Calculated properties

Crystal, Symmetry, Functional, Result
monoclinic PtMn2SrTe6, C2/m, r2SCAN, net magnetic moment 8.0 μB per formula unit
triclinic Ni7Sr9O21, P1, r2SCAN+U, magnetic moment 2.00 μB/formula unit
monoclinic W3Si2O12, C2/c, r2SCAN+U, magnetic moment 0.00 μB per formula unit
orthorhombic RuCoMg2As2, Ibam, r2SCAN, magnetic moment 0.00 μB per formula unit